[DFT (r2SCAN)] monoclinic Ba2AgGa2 in No. 12: ρλ along the worst axis = 74.0 ×10⁻¹⁶ Ω m²
[DFT (r2SCAN)] cubic CrMnFeGe in No. 216: bulk elastic modulus = 136 GPa
[r2SCAN with HSE06 band edges] wolframite-type ScTaO4, Zr_{Sc} center: zero-phonon line energy E_ZPL for capture of a hole by the defect with charge 0 = 5.07 eV, relaxation energy E_rel (hole capture, initial charge 0) = 0.88 eV, mean phonon energy of the q → q + 1 hole-capture transition with q = 0 = 82 meV, lower-bound estimate of the Huang–Rhys parameter S for hole trapping in charge state 0 = 10.7, classical barrier for nonradiative hole capture in charge state 0 = 5.00 eV, photoluminescence peak energy for radiative recombination of a valence-band hole with the defect in charge state 0 = 4.19 eV
[r2SCAN+rVV10] Tl2UO2(TeO3)2 in P21/c: hole effective mass along a = 2.2 m₀, hole effective mass along b = 2.9 m₀, effective mass of holes along c* = 9.7 m₀
[DFT (r2SCAN)] orthorhombic Ca3TaN3 in No. 63, Ca 2p core level, reference: calcium, in space group 225: binding energy relative to the valence band maximum = 345.24 eV, core-level binding energy shift = -0.96 eV, core-level shift in the initial-state approximation = -2.44 eV, final-state contribution to the core-level shift = 1.47 eV
[PBE0] h-BN in P63/mmc, N on B's site next to interstitial H (remark: the host may rearrange around N_B–H_i(-1)): complex binding energy for (N_{B}-H_{i})′ from N_{B}^× + H_{i}′ (energy cost of separating the pair) = 1.14 eV
[r2SCAN+rVV10] RbCr5Te8 in C2/m: single-crystal elastic constant C46 = 5.5 GPa
[rVV10] trigonal Zr2Pt3Se10 in No. 164, neutral Se_{Pt} center (site 2 of 2), 45-site supercell, all Δμ = 0 relative to the elemental phases: E_f = 1.6 eV